Calculated properties

Calculations on Sc3PdC4 (space group Immm) with r²SCAN yield a states at the Fermi level of 0.25 per eV per atom.
Calculations on La6GeBi2Te3 (space group C2/m) with r²SCAN+rVV10 yield a states at the Fermi level of 0.38 per eV per atom.
With r²SCAN, we obtain for Zr3Al5 (space group Cmcm) a states at the Fermi level of 0.33 per eV per atom.
Calculations on Ta6RuRh (space group I4/mmm) with r²SCAN yield a states at the Fermi level of 0.54 per eV per atom.
Calculations on Sc9HfIn2 (space group P4/mmm) with r²SCAN yield a states at the Fermi level of 0.74 per eV per atom.
With r²SCAN, we obtain for VNi2Ir2 (space group C2/m) a states at the Fermi level of 1.27 per eV per atom.
With r²SCAN, we obtain for La8IrPd2 (space group C2/m) a states at the Fermi level of 0.90 per eV per atom.
With r²SCAN+U+rVV10, we obtain for Cs2RbCr2Br7 (space group I4/mmm) a states at the Fermi level of 0.18 per eV per atom.
With r²SCAN+rVV10, we obtain for La4SiAs2Se (space group P2/m) a states at the Fermi level of 0.13 per eV per atom.
With r²SCAN, we obtain for Pt6ZnSn (space group P4/mmm) a states at the Fermi level of 0.74 per eV per atom.
Calculations on ScZr2Ir3 (space group P-3m1) with r²SCAN yield a states at the Fermi level of 0.83 per eV per atom.
With r²SCAN, we obtain for Zr3C2P (space group P63/mmc) a states at the Fermi level of 0.25 per eV per atom.
With r²SCAN, we obtain for Ir2TaSi (space group Cmcm) a states at the Fermi level of 0.35 per eV per atom.
With r²SCAN, we obtain for Rb4KF6 (space group R-3c) a states at the Fermi level of 1.07 per eV per atom.
Calculations on Sr3Pd8Zn (space group R3m) with r²SCAN yield a states at the Fermi level of 0.66 per eV per atom.
Calculations on Sr3Pd8In (space group R3m) with r²SCAN yield a states at the Fermi level of 0.38 per eV per atom.
Calculations on Pd4PtAg3 (space group C2/m) with r²SCAN yield a states at the Fermi level of 1.01 per eV per atom.
Calculations on ErZn3 (space group Pnma) with r²SCAN yield a states at the Fermi level of 0.40 per eV per atom.
With r²SCAN, we obtain for Dy2Co3Ga9 (space group Cmcm) a states at the Fermi level of 0.35 per eV per atom.
With r²SCAN, we obtain for Zr2NiAl (space group P-1) a states at the Fermi level of 0.72 per eV per atom.
With r²SCAN, we obtain for Mg4IrPdSi2 (space group P-6m2) a states at the Fermi level of 0.16 per eV per atom.
Calculations on La2Ni4Ga3Sn (space group P-4m2) with r²SCAN yield a states at the Fermi level of 0.69 per eV per atom.
With r²SCAN, we obtain for CoPdPt3 (space group C2/m) a states at the Fermi level of 0.98 per eV per atom.
Calculations on Pd2Cu4Au3 (space group C2/m) with r²SCAN yield a states at the Fermi level of 0.32 per eV per atom.
Calculations on Sc3HfNi2 (space group Pmc2_1) with r²SCAN yield a states at the Fermi level of 0.90 per eV per atom.
With r²SCAN, we obtain for CaPt2Al (space group P6_3/mmc) a states at the Fermi level of 0.35 per eV per atom.
Calculations on Au2InAl (space group R-3m) with r²SCAN yield a states at the Fermi level of 0.33 per eV per atom.
With r²SCAN, we obtain for TiPdAg (space group I4mm) a states at the Fermi level of 0.51 per eV per atom.
Calculations on CsMgCo2Br8 (space group P-1) with r²SCAN+U+rVV10 yield a states at the Fermi level of 0.73 per eV per atom.
Calculations on HfCu2Zn10 (space group Fmmm) with r²SCAN yield a states at the Fermi level of 0.23 per eV per atom.
Calculations on BaSrSn2 (space group Cmcm) with r²SCAN yield a states at the Fermi level of 0.33 per eV per atom.
Calculations on Y2Pt4CuAs3 (space group P-4m2) with r²SCAN yield a states at the Fermi level of 0.48 per eV per atom.